r2SCAN+U run on Ni5O4(AsO4)2 (space group C2) finished: unit-cell volume = 404.3 Å³, number of atoms in the cell = 38
r2SCAN+rVV10 run on ZrSi2S6 (space group P2_1/c) finished: conventional cell volume (Z = 4) = 835.6 Å³, volume per atom = 23.21 Å³
MACE-MPA-0 (machine-learned potential) run on Zr3C2N (space group P-3m1) finished: volume of the unit cell (Z = 1) = 77.03 Å³
BEEF-vdW run on Al2RuCu (space group Fm-3m) finished: unit cell volume = 216.1 Å³, number of formula units Z = 4, volume per atom = 13.51 Å³
GGA-PBEsol run on Ru2PtCuAl (space group I4mm) finished: unit cell volume (10 atoms) = 132.3 Å³
r2SCAN-L run on Al2Ir (space group Pmmm) finished: cell volume = 85.21 Å³, number of atoms in the cell = 6
PET-OMAD-S (machine-learned potential) run on AlVO4 (space group Fd-3m) finished: volume of the unit cell (48 atoms) = 525.0 Å³
r2SCAN+U run on MnVSb2O8 (space group Cmmm) finished: unit cell volume = 267.6 Å³, number of atoms in the cell = 24
rigid-ion Morse (force field) run on MgZnSiO4 (space group C2/m) finished: unit cell volume = 296.2 Å³, number of formula units Z = 4, volume per atom = 10.58 Å³
r²SCAN run on Mg3Zn6Ga5 (space group Pmmn) finished: volume of the conventional unit cell = 474.6 Å³, number of atoms in the cell = 28
GGA-PBEsol run on Cd2Zn5S4Se3 (space group R3m) finished: volume of the conventional unit cell (hexagonal axes) = 927.3 Å³, number of formula units Z = 3, volume per atom = 22.08 Å³
r²SCAN run on Ge3Si7 (space group Imm2) finished: unit cell volume = 416.8 Å³, number of formula units Z = 2